Simulation summary

Task: estimate the r²SCAN+rVV10 result for the single-layer SnS/TiN(110) interface (remark: the sheet didn't stay whole).
Answer: work per unit area to rigidly separate the interface 3.58 J m-2, contact work function 3.05 eV and vacuum level shift on adding the 2D layer 1.93 eV

Task: estimate the r²SCAN+rVV10 result for monolayer h-BN on Pd(110).
Answer: work per unit area to rigidly separate the interface 0.737 J m-2, vertical distance between the monolayer and the surface 2.484 Å, contact work function 4.844 eV and vacuum level shift on adding the 2D layer -0.998 eV

Task: estimate the r²SCAN+rVV10 result for the single-layer ZrS₂/Au(111) interface.
Answer: work per unit area to rigidly separate the interface 0.621 J m-2, vertical distance between the monolayer and the surface 2.671 Å, contact work function 5.282 eV and vacuum level shift on adding the 2D layer -0.006 eV

Task: estimate the r²SCAN+rVV10 result for the single-layer MoSe₂/RuAl(110) interface.
Answer: work per unit area to rigidly separate the interface 1.35 J m-2, vertical distance between the monolayer and the surface 2.53 Å, contact work function 4.89 eV and vacuum level shift on adding the 2D layer -0.319 eV